[DFT (r2SCAN)] BiSrBaO4 (No. 107): interband part of Im ε(ω) at a photon energy of 0.5 eV = 0.00, interband part of Im ε(ω) at a photon energy of 0.75 eV = 0.00, interband part of Im ε(ω) at a photon energy of 1 eV = 0.00, interband part of Im ε(ω) at a photon energy of 1.25 eV = 0.00, interband part of Im ε(ω) at a photon energy of 1.5 eV = 0.00, interband part of Im ε(ω) at a photon energy of 2 eV = 0.00
[DFT (r2SCAN)] Ga2PtRhSr (No. 119): interband part of Im ε(ω) at a photon energy of 3 eV = 8.0, interband part of Im ε(ω) at a photon energy of 5 eV = 4.6
[r2SCAN+rVV10] BaSrCuGe (R3m): interband part of Im ε(ω) at a photon energy of 3 eV = 5.2, interband part of Im ε(ω) at a photon energy of 5 eV = 3.4
[DFT (r2SCAN)] Hf3TaZn2 (P4/mmm): interband part of Im ε(ω) at a photon energy of 0.5 eV = 45, interband part of Im ε(ω) at a photon energy of 0.75 eV = 27, interband part of Im ε(ω) at a photon energy of 1 eV = 24, interband part of Im ε(ω) at a photon energy of 1.25 eV = 23, interband part of Im ε(ω) at a photon energy of 1.5 eV = 24, interband part of Im ε(ω) at a photon energy of 2 eV = 19
[DFT (r2SCAN)] LaMgZnGe2 (I-4m2): interband part of Im ε(ω) at a photon energy of 3 eV = 16, interband part of Im ε(ω) at a photon energy of 5 eV = 9.5
[DFT (r2SCAN)] Sc6Ge2SbTe3 (No. 12): interband part of Im ε(ω) at a photon energy of 0.5 eV = 0.65, interband part of Im ε(ω) at a photon energy of 0.75 eV = 2.3, interband part of Im ε(ω) at a photon energy of 1 eV = 7.2, interband part of Im ε(ω) at a photon energy of 1.25 eV = 12, interband part of Im ε(ω) at a photon energy of 1.5 eV = 16, interband part of Im ε(ω) at a photon energy of 2 eV = 13
[DFT (r2SCAN)] RuSnSe (No. 14): interband part of Im ε(ω) at a photon energy of 0.5 eV = 52, interband part of Im ε(ω) at a photon energy of 0.75 eV = 24, interband part of Im ε(ω) at a photon energy of 1 eV = 18, interband part of Im ε(ω) at a photon energy of 1.25 eV = 13, interband part of Im ε(ω) at a photon energy of 1.5 eV = 12, interband part of Im ε(ω) at a photon energy of 2 eV = 13
[DFT (r2SCAN)] TiHf5N5 (No. 12): interband part of Im ε(ω) at a photon energy of 3 eV = 9.1, interband part of Im ε(ω) at a photon energy of 5 eV = 4.9
[DFT (r2SCAN)] NbW2Si6 (C222): interband part of Im ε(ω) at a photon energy of 0.5 eV = 20, interband part of Im ε(ω) at a photon energy of 0.75 eV = 14, interband part of Im ε(ω) at a photon energy of 1 eV = 8.9, interband part of Im ε(ω) at a photon energy of 1.25 eV = 5.0, interband part of Im ε(ω) at a photon energy of 1.5 eV = 11, interband part of Im ε(ω) at a photon energy of 2 eV = 22
[r2SCAN+rVV10] HgCs2Br (No. 63): interband part of Im ε(ω) at a photon energy of 3 eV = 0.74, interband part of Im ε(ω) at a photon energy of 5 eV = 1.3
[DFT (r2SCAN)] Zn6HfMg (No. 38): interband part of Im ε(ω) at a photon energy of 3 eV = 16, interband part of Im ε(ω) at a photon energy of 5 eV = 7.4
[DFT (r2SCAN)] Mn6Ni16Si7 (Fm-3m): interband part of Im ε(ω) at a photon energy of 0.5 eV = 82, interband part of Im ε(ω) at a photon energy of 0.75 eV = 47, interband part of Im ε(ω) at a photon energy of 1 eV = 37, interband part of Im ε(ω) at a photon energy of 1.25 eV = 30, interband part of Im ε(ω) at a photon energy of 1.5 eV = 27, interband part of Im ε(ω) at a photon energy of 2 eV = 22